With PBEsol, we obtain for perovskite-type Rh3LuB (keeping the ScRh3B lattice) an e-ph coupling constant of 0.244 and a mean free path of electrons at 300 K of 7.559 nm.
With r2SCAN, we obtain for A15 OsNb3 [Pm-3n] an e-ph coupling constant of 0.522 and a mean free path of electrons at 300 K of 4.852 nm.
Calculations on B2 IrAl [Pm-3m] (at 4 GPa) with r2SCAN yield an e-ph coupling constant of 0.094 and a mean free path of electrons at 300 K of 129.9 nm.
With r2SCAN, we obtain for CsCl-type LiAg [Pm-3m] an e-ph coupling constant of 0.402 and a mean free path of electrons at 300 K of 14.28 nm.